DFT results

- F4ORbRu (space group C2/m, monoclinic): r2SCAN+rVV10 unit cell volume 202.3 Å³, number of atoms in the cell 14
- AlB4N5 (space group R3m, rhombohedral): GFN1-xTB (tight binding) unit cell volume (hexagonal axes) 208.0 Å³, number of formula units Z 3
- CaZn4 (space group I4/mmm): GGA-PBEsol unit cell volume (Z = 2) 180.8 Å³
- BaCaOS (space group P6_3mc, hexagonal): GGA-PBEsol unit cell volume 200.9 Å³, number of formula units Z 2, volume per atom 25.12 Å³
- CsCu2RbSe2 (space group P2_1/m, monoclinic): r2SCAN+rVV10 unit cell volume 402.8 Å³, number of atoms in the cell 12, volume per atom 33.57 Å³
- OZr3 (space group P6_322, hexagonal): GGA-PBEsol unit cell volume (8 atoms) 139.3 Å³, volume per atom 17.41 Å³
- Ga5In3N8 (space group P3m1, trigonal): PET-OMAD-S+D3(BJ) (machine-learned potential) unit cell volume 202.6 Å³, number of formula units Z 1, volume per atom 12.66 Å³
- As2B3Sb (space group P3m1, trigonal): LDA unit cell volume 87.75 Å³, number of formula units Z 1, volume per atom 14.63 Å³
- B3GaN3P (space group Amm2, orthorhombic): GGA-PBEsol unit cell volume (Z = 2) 199.9 Å³
- K3LiPa2Se6 (space group C2/m): r2SCAN+rVV10 unit cell volume 700.6 Å³, number of atoms in the cell 24
- CdI2-type platinum(IV) selenide: r2SCAN+rVV10 (remark: doubtful: it relaxed to a cell whose proportions differ from the given one's by over 8%) unit cell volume 63.88 Å³, number of formula units Z 1
- La2GaScO6 (space group P4/mmm): GGA-PBE unit cell volume 128.1 Å³, number of atoms in the cell 10
- AsSe4V (space group P-6m2, hexagonal): LDA unit cell volume 122.8 Å³, number of formula units Z 1
- CHfNNb (space group C2, monoclinic): GGA-PBEsol unit cell volume (32 atoms) 361.0 Å³
- full-Heusler Co2FeGa: r2SCAN+D4 unit cell volume 180.8 Å³, number of atoms in the cell 16
- C3Ta2Zr (space group Immm, orthorhombic): r²SCAN unit cell volume (12 atoms) 140.4 Å³